Li3MgBiSe [R3m, No. 160] | r2SCAN+rVV10 | bulk modulus: 34 GPa
Hf3C2N [P-3m1, No. 164] | SevenNet-0 (machine-learned potential) | bulk modulus: 256 GPa
HgAsP [C2] | r2SCAN+rVV10 | bulk modulus: 34 GPa
Ti6CoGa2 [P-62m, No. 189] | r2SCAN | bulk modulus: 127 GPa
Y4GaPSe2 [P2/m] | r2SCAN | bulk modulus: 74 GPa
NaClO3 [P213] | PBEsol | bulk modulus: 26 GPa [expt.: bulk modulus 25.6 GPa (298 K, adiabatic)]
Y2RhIrZn [Imm2] | r2SCAN | bulk modulus: 122 GPa
CsSO3F (cesium fluorosulfate) [P21/c, No. 14] | r2SCAN | bulk modulus: 18 GPa
KTlCdSnS4 [I222, No. 23] | r2SCAN | bulk modulus: 29 GPa
CeThO4 [R-3m, No. 166] | r2SCAN | bulk modulus: 194 GPa
Mn2AlPd9 [P-3m1, No. 164] | PBEsol | bulk modulus: 186 GPa
Fe3Ga3Si2 [P-1, No. 2] | r2SCAN | bulk modulus: 132 GPa
Cu2HfBr6 [R-3, No. 148] | PBEsol | bulk modulus: 18 GPa
ZrTi2Nb2In [P4mm, No. 99] | r2SCAN | bulk modulus: 113 GPa
SrCa2Zn2 [Cmmm, No. 65] | MACE-MPA-0 (machine-learned potential) | bulk modulus: 25 GPa
MgZr4S8 [C2/m] | r2SCAN | bulk modulus: 53 GPa